Computed values

tetragonal Ba2TiSi2O8(100)/hexagonal WSe2(0001) heterojunction; r²SCAN+rVV10 with HSE06 band edges; valence offset (film less substrate): -2.77 eV; conduction offset (film less substrate): 1.67 eV
Zr3Ti3CoAs2 (space group P-62m, #189); DFT (r2SCAN); colour CIELAB (L*): 74; colour CIELAB (a*): 5; colour CIELAB (b*): -1; colour CIELAB (C*): 5
SrMgB2O5 (space group P21/c, #14), n-type carriers; r²SCAN+SOC; Seebeck coefficient at 300 K (doping 1e+18 per cm³): -405 μV/K; Seebeck coefficient at 300 K (doping 1e+19 per cm³): -214 μV/K
KBiTi2O6 (space group P4mm); DD-r²SCANH; theoretical band gap: 4.37 eV [observed: K0.5Bi0.5TiO3 (alloy, P4mm): optical gap 3.01 eV (ceramic, direct, (αhν)^2 plot, UV-visible Tauc plot)]